{"compound": "HfZrAu", "space_group": "I4mm, #107", "method": "DFT (r2SCAN)", "energy above hull [meV/atom]": 0.0, "cohesive energy [eV/atom]": 5.62, "states at Fermi level [per eV per atom]": 0.37, "unenhanced Sommerfeld coefficient [mJ/(mol K²)]": 2.61, "density [g/cm³]": 12.45, "formation energy with spin-orbit coupling [eV/atom]": -0.482}
{"compound": "Cu8Ga2Si", "space_group": "C2/m, #12", "method": "DFT (r2SCAN)", "energy above hull [meV/atom]": 33, "cohesive energy [eV/atom]": 3.84, "states at Fermi level [per eV per atom]": 0.25, "unenhanced Sommerfeld coefficient [mJ/(mol K²)]": 6.5, "density [g/cm³]": 8.46}
{"compound": "ordered InSb0.125As0.875", "space_group": "F-43m, #216", "method": "r²SCAN+rVV10", "vibrational entropy (50 K) [J/(mol K)]": 13.2, "vibrational entropy (100 K) [J/(mol K)]": 31.8, "vibrational entropy (200 K) [J/(mol K)]": 59.8, "vibrational entropy (298 K) [J/(mol K)]": 78.4, "vibrational entropy (600 K) [J/(mol K)]": 112.4, "vibrational entropy (1000 K) [J/(mol K)]": 137.6}
{"compound": "ScHf2N3", "space_group": "P-3m1", "method": "r²SCAN, quasi-harmonic to first order, at constant pressure, with the electrons' part, if any", "heat capacity at constant pressure at 300 K by r2SCAN [J/(mol K)]": 119.4}
{"compound": "CuAu-type NbIr", "system": "ε_biax = -0.8% in the (100) plane", "method": "PBEsol+DMFT", "electronic heat capacity coefficient γ [mJ/(mol K²)]": 4.068}
{"compound": "CoNi", "space_group": "Pnma", "method": "PBEsol+DMFT", "electronic heat capacity coefficient γ [mJ/(mol K²)]": 52.14}
{"compound": "Cr2MoVN4", "space_group": "P3m1", "system": "+1.6% biaxial strain in the (0001) plane", "method": "PBEsol+DMFT", "electronic heat capacity coefficient γ [mJ/(mol K²)]": 17.536}
{"compound": "Zr2RuCu", "space_group": "P4/mmm, #123", "method": "DFT (r2SCAN)", "energy above hull [meV/atom]": 52, "cohesive energy [eV/atom]": 5.78, "states at Fermi level [per eV per atom]": 0.73, "unenhanced Sommerfeld coefficient [mJ/(mol K²)]": 6.92, "density [g/cm³]": 8.32}
{"compound": "Nb2V4Ge3C3", "space_group": "C2/c, #15", "method": "DFT (r2SCAN)", "energy above hull [meV/atom]": 17, "cohesive energy [eV/atom]": 6.05, "states at Fermi level [per eV per atom]": 0.51, "unenhanced Sommerfeld coefficient [mJ/(mol K²)]": 14.5, "density [g/cm³]": 7.07}
{"compound": "Ca2NbIr3", "space_group": "P63/mmc, #194", "method": "DFT (r2SCAN)", "energy above hull [meV/atom]": 0.0, "cohesive energy [eV/atom]": 5.91, "states at Fermi level [per eV per atom]": 0.54, "unenhanced Sommerfeld coefficient [mJ/(mol K²)]": 7.56, "density [g/cm³]": 11.16, "formation energy with spin-orbit coupling [eV/atom]": -0.575}
{"compound": "Sc3Zn3Ga2", "space_group": "Cmcm, #63", "method": "DFT (r2SCAN)", "energy above hull [meV/atom]": 65, "cohesive energy [eV/atom]": 3.27, "states at Fermi level [per eV per atom]": 0.57, "unenhanced Sommerfeld coefficient [mJ/(mol K²)]": 10.72, "density [g/cm³]": 5.44}
{"compound": "W2IrRh", "space_group": "P4/mmm", "method": "PET-OMAD-S (machine-learned potential)", "entropy at 298.15 K [J/(mol K)]": 141.96}
{"compound": "hexagonal Mn3Sn", "space_group": "P63/mmc, #194", "method": "DFT (r2SCAN)", "specific heat at 300 K [J/(g K)]": 0.350, "electrons part of heat capacity [J/(mol K)]": 2.0}
{"compound": "CaMo6S8", "space_group": "R-3, #148", "method": "DFT (r2SCAN)", "isochoric heat capacity (50 K) [J/(mol K)]": 68, "isochoric heat capacity (100 K) [J/(mol K)]": 171, "isochoric heat capacity (200 K) [J/(mol K)]": 292, "isochoric heat capacity (298 K) [J/(mol K)]": 333, "isochoric heat capacity (600 K) [J/(mol K)]": 363, "isochoric heat capacity (1000 K) [J/(mol K)]": 370}
{"compound": "TaSb2", "space_group": "C2/m, #12", "system": "element: Sb", "method": "r²SCAN+rVV10, harmonic", "ratio of the lowest phonon gap's upper edge to its lower (1 if there is no gap) by r2SCAN": 1.06, "zero-point energy by r2SCAN [meV per atom]": 26.5, "vibrational entropy at 298 K by r2SCAN [J/(mol K)]": 108.0, "mean frequency of Sb's vibrations by r2SCAN [cm⁻¹]": 144, "mean force constant of Sb by r2SCAN [N/m]": 161, "root-mean-square displacement of Sb along one axis at 0 K by r2SCAN [Å]": 0.0327}
{"compound": "L12 TiAl3", "space_group": "Pm-3m", "experiment": "TiAl3 (I4/mmm): linear thermal expansion coefficient 13.5 10⁻⁶/K; TiAl3 (γ, I4/mmm): standard entropy 94.6 J/(mol K) (298 K); TiAl3 (I4/mmm): heat capacity 98.38 J/(mol K) (298 K)", "method": "DFT-PBEsol", "mean linear thermal expansion coefficient at 300 K [10⁻⁶/K]": 11.62, "mean Grüneisen parameter at 300 K": 1.618, "heat capacity at constant pressure at 300 K [J/(mol K)]": 90.92, "entropy at 298.15 K [J/(mol K)]": 91.04}